Simulation summary

| Crystal | Space group | Theory | Result |
|---|---|---|---|
| GeSi<sub>4</sub> | P4<sub>1</sub>2<sub>1</sub>2 | r2SCAN+rVV10 | unit-cell volume (20 atoms) 418.8 Å³ |
| K3SbS3 | P213 | r²SCAN | unit cell volume 855.1 Å³; number of formula units Z 4 |